Simulation summary

Compound & Symmetry & Method & Remark & Result \\
\hline
C₆H₇BrO₄ & P2₁ & r2SCAN+rVV10 shifted to the HSE06 gap & - & refractive index n (λ → ∞) 1.66; optical dielectric constant 2.75; n(589 nm) 1.68; static electronic birefringence 0.070; double refraction for 589 nm light 0.071; νd 43 \\
Cs₂YP₂S₇ & C2 & r2SCAN+rVV10 shifted to the HSE06 gap & - & refractive index n (λ → ∞) 2.15; optical dielectric constant 4.63; n(589 nm) 2.23; static electronic birefringence 0.110; double refraction for 589 nm light 0.130; νd 19 \\
Dy₃Cu₃Sb₄ & I4̄3d & r2SCAN shifted to the HSE06 gap & 4f levels left out & refractive index n (λ → ∞) 4.60; optical dielectric constant 21.2; n(589 nm) 5.08; energy at which direct absorption first reaches 1 per micrometre 0.82 eV; calculated onset energy in excess of the band gap Eg 0.22 eV; energy at which direct absorption first reaches 10 per micrometre 1.42 eV \\
LaAcMgO₄ & Cmcm & r2SCAN shifted to the HSE06 gap & - & refractive index n (λ → ∞) 2.03; optical dielectric constant 4.11; n(589 nm) 2.06; static electronic birefringence 0.070; double refraction for 589 nm light 0.072; νd 39 \\
Sr2CrO4 & Pnma & r2SCAN+U shifted to the HSE06 gap & - & refractive index n (λ → ∞) 1.91; optical dielectric constant 3.63; n(589 nm) 1.95; static electronic birefringence 0.099; double refraction for 589 nm light 0.111; νd 24 \\
Rb₃TlV₂O₈ & P3̄m1 & r2SCAN shifted to the HSE06 gap & - & refractive index n (λ → ∞) 1.88; optical dielectric constant 3.55; n(589 nm) 1.93; static electronic birefringence 0.051; double refraction for 589 nm light 0.055; νd 27 \\
NiTeS & Pmn2₁ & r2SCAN shifted to the HSE06 gap & - & refractive index n (λ → ∞) 4.89; optical dielectric constant 23.9; n(589 nm) 3.16; static electronic birefringence 0.480; double refraction for 589 nm light 1.072; energy at which direct absorption first reaches 1 per micrometre 0.80 eV \\
SrCu2O3 & Cmmm & r2SCAN shifted to the HSE06 gap & - & refractive index n (λ → ∞) 2.34; optical dielectric constant 5.48; n(589 nm) 2.55; static electronic birefringence 0.980; double refraction for 589 nm light 1.325; energy at which direct absorption first reaches 1 per micrometre 3.52 eV \\
CuPtWO6 & Pc & r2SCAN shifted to the HSE06 gap & - & refractive index n (λ → ∞) 2.71; optical dielectric constant 7.36; n(589 nm) 3.01; static electronic birefringence 0.207; double refraction for 589 nm light 0.323; energy at which direct absorption first reaches 1 per micrometre 2.34 eV \\
MnZrV2O6 & P1 & r2SCAN+U shifted to the HSE06 gap & - & refractive index n (λ → ∞) 2.23; optical dielectric constant 4.95; n(589 nm) 2.38; static electronic birefringence 0.144; double refraction for 589 nm light 0.241; energy at which direct absorption first reaches 1 per micrometre 2.49 eV \\
Li6IrO6 & R-3 & r2SCAN shifted to the HSE06 gap & - & refractive index n (λ → ∞) 2.21; optical dielectric constant 4.89; n(589 nm) 2.56; static electronic birefringence 0.008; double refraction for 589 nm light 0.087; energy at which direct absorption first reaches 1 per micrometre 2.32 eV \\
Na₂Cu₂(P₂O₇)F₂ & C2/c & r2SCAN shifted to the HSE06 gap & - & refractive index n (λ → ∞) 1.61; optical dielectric constant 2.58; n(589 nm) 1.62; static electronic birefringence 0.030; double refraction for 589 nm light 0.035; νd 41 \\
CrTiMoO6 & P42nm & r2SCAN+U shifted to the HSE06 gap & - & refractive index n (λ → ∞) 2.70; optical dielectric constant 7.27; n(589 nm) 3.23; static electronic birefringence 0.069; double refraction for 589 nm light 0.103; energy at which direct absorption first reaches 1 per micrometre 1.67 eV \\
CsLiCeS₃ & P2₁/m & r2SCAN+rVV10 shifted to the HSE06 gap & - & refractive index n (λ → ∞) 2.21; optical dielectric constant 4.88; n(589 nm) 2.44; static electronic birefringence 0.228; double refraction for 589 nm light 0.378; energy at which direct absorption first reaches 1 per micrometre 2.45 eV \\
KAgZnCl₄ & P2₁/m & r2SCAN+rVV10 shifted to the HSE06 gap & - & refractive index n (λ → ∞) 1.75; optical dielectric constant 3.05; n(589 nm) 1.77; static electronic birefringence 0.037; double refraction for 589 nm light 0.038; νd 43 \\
La₂ZnMnO₆ & C2/m & r2SCAN+U shifted to the HSE06 gap & - & refractive index n (λ → ∞) 2.30; optical dielectric constant 5.30; n(589 nm) 2.40; static electronic birefringence 0.050; double refraction for 589 nm light 0.055; νd 17 \\